First-principles data

Rb$_3$AsTeS$_3$ (Pnma) by r²SCAN → total spin moment 0.00 μB per formula unit
SnHfS$_4$ (P2/m) by r2SCAN+rVV10 → total spin moment 0.00 μB per formula unit
GaMn (Cmcm) by vdW-DF-cx (remark: another spin order may be lower) → total spin moment 2.46 μB per formula unit
Ir$_2$CoSc$_3$ (P-3m1) by r²SCAN → total spin moment 0.00 μB per formula unit
PdCoZr$_4$ (P4/mmm) by r2SCAN+rVV10 (remark: another spin order may be lower) → total spin moment 1.18 μB per formula unit
SrCO$_3$ (strontium carbonate) (P2$_1$2$_1$2$_1$) by r²SCAN → total spin moment 0.00 μB per formula unit
TaSbO$_4$ (Pbcn) by r²SCAN → total spin moment 0.00 μB per formula unit
trigonal BaFeSeO6 (P312) by M08-SO (remark: another spin order may be lower) → total spin moment 2.00 μB per formula unit